SnCsS3 (space group P-1), at T = 300 K
functional: r2SCAN+rVV10
third-order force as a percentage of the second-order force for classical thermal displacements: 19
four-phonon share of heat-carrying phonon scattering in per cent: 15
off-diagonal contribution to lattice thermal conductivity in percent: 11

Zn2Cd2Se3Te (space group P3m1)
functional: DFT-HSE06
calculated electronic band gap: 0.8 eV

BiSrF7 (space group P2_1/m)
functional: DFT-r2SCAN
atomic volume: 14 Å^3/atom

Hg3S2Te (space group P6_3mc)
functional: Stillinger-Weber (force field)
bulk modulus K: 56 GPa

Zn2Au2Mg2Ca (space group R-3m)
functional: DFT-r2SCAN
formation energy from the elements: -0.5 eV/atom

melt-quenched amorphous 58.4La2O3·18.6Al2O3·23TiO2
functional: r2SCAN+rVV10
remark: a learned potential made the glass
material density: 5.576 g cm⁻³
modulus of elasticity: 90.831 GPa
mean number of nearest neighbours around a cation: 6.167
average bond length d_avg: 2.328 Å
energy of formation from the elements: -3.593 eV/atom

Cr2GaC (space group P63/mmc)
functional: MS2
remark: in its own antiferromagnetic order
net magnetization: 0.0 μ_B/atom

NiNb2Si2 (space group Immm)
functional: DFT-r2SCAN
Drude plasma energy ħΩ_p: 2.60 eV
rms Fermi velocity ⟨v_F²⟩^(1/2): 3.89 ×10⁵ m/s
ρ·λ: 29.8 ×10⁻¹⁶ Ω m²
smallest principal plasma frequency: 2.29 eV
largest principal plasma frequency: 3.09 eV
ρ × λ (best axis): 21.0 ×10⁻¹⁶ Ω m²

Ti2MoSi (space group F-43m), (210) surface
functional: DFT-r2SCAN
surface energy σ: 1.9 J/m2

TiTlLi3S4 (space group P-43m), vacant Tl site, defect formation energy minimized over growth conditions
functional: r2SCAN+rVV10 with HSE06 band edges
remark: further charges may be stable
ΔEf(q = -1) with the Fermi energy at the VBM: 2.30 eV

Li4NI (space group Pbcm)
functional: DFT-r2SCAN
electron mass parallel to the a-axis: 0.32 m₀
effective electron mass in the b direction: 0.38 m₀
electron effective mass along the c axis: 0.39 m₀

NbZr2Si2 (space group P4/mbm)
functional: DFT-r2SCAN
modulus of elasticity in shear: 111 GPa
modulus of elasticity: 270 GPa
Poisson's ratio σ: 0.22
D_calc: 6.20 g cm⁻³
modulus of hydrostatic compression: 158 GPa
universal elastic anisotropy index: 0.16

Sn2FeBa3O9 (space group P-3m1), +1.6% [11-20] uniaxial strain
functional: DFT-r2SCAN
length of lattice vector a: 5.762 Å
c-axis length: 7.048 Å
D_calc: 6.887 g cm⁻³
average distance from each atom to its closest neighbor: 2.175 Å
minimum distance from Fe to its nearest neighbors: 1.932 Å
longest center-to-vertex distance in the Fe coordination polyhedron: 2.006 Å

CdRhPdZn (space group F-43m)
functional: DFT-r2SCAN
lowest zone-centre optic mode frequency (negative when imaginary): 149.7 1/cm

P-3m1 PdTe2(0001) on P6/mmm YGa2(11-20)
functional: r2SCAN+rVV10
work of separation W_sep: 1.73 J/m2
d_min (film–substrate): 2.60 Å
CPD: 0.43 eV

SnAu2La2 (space group Immm)
functional: DFT-r2SCAN
atomic volume: 26 Å^3/atom